ZnCN2 [I-42d], P on N's site by HSE06 -> ε(3+/2+) − E_v 0.16 eV, E_c − ε(3+/2+) 4.76 eV, ε(2+/0) − E_v 0.84 eV, E_c − ε(2+/0) 4.08 eV
alpha-Al2O3 [R-3c], F on O's site next to Zr on Al's site by r2SCAN (remark: some electrons of F_O–Zr_Al(-3) may be the host's own) -> ε(2−/3−) − E_v 6.92 eV
MgZn2O3 [Imm2], lithium-for-magnesium substitution (LiMg) by r2SCAN with HSE06 band edges (remark: further charges may be stable) -> ε(0/1−) − E_v 0.89 eV, E_c − ε(0/1−) 2.31 eV
orthorhombic Sr2ScGaO5, lanthanum-for-strontium substitution (LaSr) by HSE06 -> ε(1+/1−) − E_v 3.84 eV, E_c − ε(1+/1−) 0.67 eV
monoclinic hafnium oxide, barium–aluminum defect pair (BaHf–AlHf) by PBE0 (remark: the host may rearrange around Al_Hf–Ba_Hf(0); the host may rearrange around Al_Hf–Ba_Hf(-1)) -> ε(0/1−) − E_v 1.22 eV
double perovskite Ba2YSbO6 [Fm-3m], W on Sb's site by r2SCAN with HSE06 band edges (remark: further charges may be stable) -> ε(0/1−) − E_v 4.51 eV, E_c − ε(0/1−) 1.22 eV
zircon-type hafnium silicate, phosphorus–lanthanum defect pair (PSi–LaHf) by PBE0 (remark: La_Hf–P_Si(-4) has rearranged away from the named sites; some electrons of La_Hf–P_Si(-4) may be the host's own; La_Hf–P_Si(-4) may not be converged) -> ε(2−/4−) − E_v 7.20 eV
GaAlSb2 [R3m], Ga vacancy by r2SCAN+rVV10 with HSE06 band edges -> ε(0/1−) − E_v 0.03 eV, E_c − ε(0/1−) 1.02 eV, ε(1−/2−) − E_v 0.49 eV, E_c − ε(1−/2−) 0.56 eV, ε(2−/3−) − E_v 0.72 eV, E_c − ε(2−/3−) 0.33 eV